Simulation summary

Within DFT-r2SCAN, AgHg₂GaS₄(101) surface in I4̄2m (top layer a half layer of Ag, then S) is found to have a γ_surf of 0.29 J/m2.
Within r2SCAN+rVV10 with HSE06 band edges, Fm-3m BaO(100) on Pm-3m KMgF3(100) is found to have a valence band discontinuity ΔE_v (positive if higher in BaO) of 3.99 eV and a conduction band discontinuity ΔE_c (positive if higher in BaO) of -2.58 eV.
Y₄FeRuNi₂ in I4/mmm (-0.75% equibiaxial strain in (110)) was studied in DFT-PBEsol, where its N(E) within ~0.2 eV of E_F equals 0.469 states/eV per atom, its E_strain equals 1.316 meV/atom and its ⟨σ_∥⟩ (tension positive) equals -1.568 GPa.
Within DFT-r2SCAN, Rb2PdF5 in P4/mmm is found to have an elastic stiffness constant C11 of 37.5 GPa, an elastic stiffness constant C12 of 6.5 GPa, an elastic stiffness constant C13 of 11.7 GPa, an elastic stiffness constant C33 of 114 GPa, an elastic stiffness constant C44 of 9.3 GPa and an elastic stiffness constant C66 of 6.0 GPa.
Within DFT-r2SCAN, AcTcGe₃ in Pm3̄n (remark: the magnetic order is undecided) is found to have a max. atomic moment of 0.07 μB, a J_s of 0.01 T, a magnitude of the spin polarization at the Fermi level of 1 % and a magnetic energy difference ΔE = E_other − E_FM (lowest-energy other order) of 0.0 meV per magnetic atom.
TiNbN₂ in P4/mmm (+0.8% equibiaxial strain in (001)) was studied in DFT-PBEsol, where its atomic volume equals 10.1 A^3/atom.
Within DFT-r2SCAN, Pd₃AuB in Pm3̄m is found to have an ε_2 at 3 eV excluding the intraband (Drude) term of 7.1 and an ε_2 at 5 eV excluding the intraband (Drude) term of 5.0.
CrCo14Ni in P4/mmm was studied in DFT-r2SCAN, where its calculated bandgap energy equals 0.00 eV.
Within DFT-r2SCAN, MgNi4Ag in F-43m is found to have a CIE 1976 lightness of 81, a CIE a* of 3, a b* (CIELAB color) of 5 and a CIELAB chroma C* of 5.
Within BEEF-vdW, ordered Cs₂.₅K₀.₅P in P6̄m2 is found to have an atomic volume of 47.7 A^3/atom.
Sc₆Ni₅Ga in Cmmm was studied in DFT-r2SCAN, where its CIE 1976 lightness equals 65, its CIE a* equals 2, its b* (CIELAB color) equals -7 and its CIELAB chroma C* equals 7.
BiIn₂MoO₈ in Cmmm was studied in DFT-r2SCAN, where its visible light transmission (VLT) through a 10 nm film equals 79 %, its spectral width of the indefinite-permittivity range equals 0.99 eV and its mean imaginary part of the interband dielectric function from 800 to 2500 nm equals 0.08.
Within HSE03, Ti₄GaSn in P6̄m2 is found to have an atomic volume of 17.0 A^3/atom.
Within DFT-r2SCAN, ordered Sc₀.₅Al₀.₅N in Pmmm is found to have an incompressibility of 237 GPa.
Within DFT-r2SCAN, BiZnO₃ in R3 (remark: without LO-TO splitting) is found to have a highest optical phonon frequency at Γ of 579 cm^-1.
Within rVV10, Zr₃TaSe₈ in R3̄m is found to have an elastic stiffness constant C33 of 42.67 GPa, an elastic stiffness constant C44 of 4.25 GPa and a ν_H of 0.303.
KTl₄Np₃O₁₂ in I4/mmm was studied in r2SCAN+U, where its largest local spin moment inside an integration sphere equals 0.89 μB, its splitting between spin-up and spin-down bands averaged over the top 1 eV of filled states equals 0.024 eV, its avg. spin splitting (CBM to CBM + 1 eV) equals 0.018 eV and its energy by which the best altermagnetic configuration is favored over the best non-altermagnetic one equals 0.0 meV per magnetic atom.
Ca₂CoWO₆ in R3 was studied in r2SCAN+U, where its shear modulus μ equals 59.3 GPa, its elastic modulus equals 155 GPa, its Poisson ratio (ν) equals 0.31, its density equals 5.88 g/cm^3, its K equals 125 GPa and its universal anisotropy factor A_U equals 0.36.
Sc₆ZnIn₅ in Cmmm was studied in DFT-r2SCAN, where its 3d-projected electron count per Sc site in the occupied bands equals 1.9, its mean energy of the filled scandium 3d states measured from the Fermi level equals -1.43 eV, its 3d-projected electron count per Zn site in the occupied bands equals 9.9, its mean energy of the filled zinc 3d states measured from the Fermi level equals -7.15 eV, its 5s-projected electron count per In site in the occupied bands equals 1.2 and its mean energy of the filled indium 5s states measured from the Fermi level equals -5.95 eV.
Within DFT-r2SCAN, Y₂Co₂B₂CN in P4mm is found to have a largest local spin moment inside an integration sphere of 0.69 μB.
Within r2SCAN+D3(BJ)-ATM, CuGa₂AsSe₂ in Cmc2₁ is found to have an enthalpy of formation of -0.42 eV atom⁻¹.
cyclohexasulfur (S) (-2.25% equibiaxial strain in (112̄0)) was studied in r2SCAN+rVV10, where its calculated minimum direct energy gap equals 2.163 eV.
A random alloy of Ni0.762Co0.238Si2 in Fm-3m was studied in DFT-r2SCAN, where its atomic volume equals 12.8 A^3/atom.
YMgScS₄ in Imma was studied in DFT-r2SCAN, where its dE_g/dP equals -19.5 meV/GPa, its calculated change in band gap per unit volumetric strain equals 1.37 eV, its calculated derivative of the smallest direct gap with respect to ln V equals 1.37 eV and its K equals 70.2 GPa.
Y₂Ru₃Al in P6₃/mmc was studied in r2SCAN + spin-orbit coupling, where its spin magnetization μ₀M equals 0.23 T.
SrCa₂Pt₂ in Cmc2₁ was studied in DFT-r2SCAN, where its enthalpy of formation equals -0.82 eV atom⁻¹.
Within r2SCAN+rVV10, amorphous In₂O₃-SnO₂-ZnO (35.1 mol% In₂O₃ and 27 mol% ZnO, balance SnO₂) (remark: a learned potential made the glass) is found to have a density of 6.58 g/cm^3.
TbLu(202̄1) surface in P6̄m2 was studied in DFT-r2SCAN, where its γ_surf equals 1.10 J/m2.
Rb₃BiPu₃S₈ in R3̄m was studied in r2SCAN+rVV10, where its density of states at the Fermi energy including spin-orbit interaction equals 0.75 per eV per atom.
Li₂OsO₅ in Cc was studied in DFT-r2SCAN, where its hole effective mass at 11° from the normal to the bc plane equals 3.4 mₑ, its m_h at 11° to [001] equals 10 mₑ and its effective mass of holes in the b direction equals 24 mₑ.
Within DFT-r2SCAN, La₃AgSiSe₇ in P6₃ (T = 600 K) is found to have a phononic part of the thermal conductivity of 0.82 W/m-K, a lattice contribution to thermal conductivity in the isotopically pure limit of 0.82 W/m-K, a phonon thermal conductivity for a grain size of 100 nm of 0.71 W/m-K, a phonon thermal diffusivity D_ph of 0.52 mm²/s, an isochoric heat capacity per unit volume of 1.56 MJ/(m³ K) and an anharmonic phonon linewidth as a percentage of phonon frequency (weighted by heat capacity) of 4.2.
Within DFT-HSE06, Mn at the Zr position (MnZr) in reidite (ZrSiO₄) is found to have a (2-/-) double acceptor level above the valence band of 2.21 eV and a (2-/-) double acceptor level below the conduction band of 3.77 eV.